With HSE, we obtain for HgBH5 in No. 15 an energy of formation of 0.19 eV/atom.

Calculations on a Ge self-interstitial (Ge_i) in Hf3GeO8 in No. 121 (growth conditions most conducive to defect formation) with r²SCAN with HSE06 band edges (remark: further charges may be stable) yield a formation energy with Fermi level at valence band top (charge +4) of -6.64 eV, a formation energy with Fermi level at valence band top (charge +3) of -2.55 eV, a formation energy with Fermi level at valence band top (charge +2) of -0.15 eV, a formation energy with Fermi level at valence band top (charge +1) of 4.33 eV, a formation energy with Fermi level at valence band top (charge 0) of 7.15 eV and a formation energy with Fermi level at valence band top (charge -1) of 11.63 eV.

With r²SCAN+U, we obtain for SrMnIrO6 in No. 149 an electrons per atom (filled shells, Mn 3d) of 4.8, a band centre from the valence band top (filled shells, Mn 3d) of -4.31 eV, an electrons per atom (filled shells, Ir 5d) of 6.0, a band centre from the valence band top (filled shells, Ir 5d) of -5.00 eV, an electrons per atom (filled shells, O 2p) of 4.9 and a band centre from the valence band top (filled shells, O 2p) of -3.28 eV.

With r²SCAN, we obtain for In5S5Cl in No. 11 a hole mass (along b) of 0.70 m_e, a hole mass (along a) of 1.9 m_e and a hole mass (normal to the ab plane) of 2.6 m_e.

With G₀W₀@r²SCAN, with spin-orbit coupling where it matters, averaged at 300 K, over all directions, we obtain for SrCaGe in No. 62 a mean hole mass by G0W0 of 0.513 mₑ.

Calculations on a N self-interstitial (N_i) in ordered Ga0.75Al0.25N in No. 215 with r²SCAN with HSE06 band edges (remark: further charges may be stable) yield a transition level below conduction band (+2/+1) of 3.11 eV, a transition level above valence band (+1/0) of 2.36 eV, a transition level below conduction band (+1/0) of 1.27 eV, a transition level above valence band (0/-1) of 2.69 eV and a transition level below conduction band (0/-1) of 0.94 eV.

With r²SCAN, we obtain for barium tetratitanate in No. 59 a mean electronic permittivity of 5.20, a mean static permittivity of 41.1, a mean polar phonon of 75 meV and a mean phonon of 46 meV. When it is measured, the static permittivity is 37.97 (ceramic, at 4 GHz).

Calculations on Sr4NiO6 in No. 167 with r²SCAN+U yield a strongest infrared line of 457 cm-1, a strongest infrared line's intensity of 1460 km/mol, a total infrared intensity of 6241 km/mol and a highest polar longitudinal frequency of 552 cm-1.

Calculations on KNbTe2 in No. 11 with r²SCAN+rVV10 yield a bulk modulus of 46 GPa.

With r²SCAN with HSE06 band edges, we obtain for Ba vacancy in Ba2ScSbO6 in Fm-3m (remark: further charges may be stable) a unpaired electrons (charge -1) of 1 and a unpaired electrons (charge -2) of 0.00.

With r²SCAN, we obtain for ordered BeSe0.5S0.5 in No. 115 a hole mass (in the ab plane) of 0.51 m_e and a hole mass (along c) of 0.67 m_e.

Calculations on a film of trigonal GeO2(10-11) on Fe(110) with r²SCAN+rVV10 (remark: carriers leaked into the film; an idealized interface; this method failed its lab check) yield an inverse interface capacitance with relaxed ions of -1.1 m²/F and an added equivalent oxide thickness with relaxed ions of -0.4 Å.

With HSE, we obtain for CaZn2F6(10-10) in No. 162 (outermost layer 2 F, subsurface Zn, from the bulk band edges) a surface ionization energy of 9.33 eV.

With r²SCAN, we obtain for uranyl bromide in No. 62 an electron density of states mass of 29 m_e, an effective density of conduction states at 300 K of 3.9e+21 per cm³, a distance to the next conduction band of 0.00 eV, a hole mass of 1.3 m_e, a hole density of states mass of 1.8 m_e and an effective density of valence states at 300 K of 5.8e+19 per cm³.

Calculations on Na2HgO2 in No. 139 with r²SCAN yield a static permittivity of 6.3.

With r²SCAN shifted to the HSE06 gap + SOC, we obtain for KCaBiF6 in P-6 a refractive index at 589 nm (across c) of 1.69 and a refractive index at 589 nm (along c) of 1.71.